Calculated properties

NiV(PO4)2 in P21/m by r²SCAN+U => shortest P–O bond length 1.48 angstrom, shortest V–O bond length 1.80 angstrom, shortest Ni–O bond length 1.96 angstrom
antifluorite sodium selenide in #225, point defect Cl(Se) by r²SCAN+rVV10 with HSE06 band edges => (+/0) charge transition level above the VBM 2.96 eV, (+/0) charge transition level below the CBM 0.09 eV
CrCoAl₅ in #123 by r²SCAN => N(E_F) 0.34 per eV per atom
Ni3Fe in P4/nmm, (100) surface, 3.7 Å film by BLYP => magnetization M 1.26 μB/atom